Formula & Space group & Case & Functional & Result \\
\hline
HfNbO4 & I-4m2 & - & MACE-MPA-0 (machine-learned potential) & K0 138 GPa \\
Na6CuCl8 & I4/mmm & - & HSE & size of the largest magnetic moment inside any copper atomic sphere 0.71 Bohr magnetons \\
Mg2ZnP2 & P3m1 & at 300 K & r²SCAN & Λ_median of heat-carrying phonons 12 nm; median phonon group velocity (heat-carrying modes) 3.1 km/s; median phonon scattering time for heat-carrying modes 3.8 ps \\
Y₃HfAl₈ & P3m1 & - & r²SCAN & electronic DOS in a window of about ±0.4 eV centered on the Fermi energy 0.459 states/eV per atom \\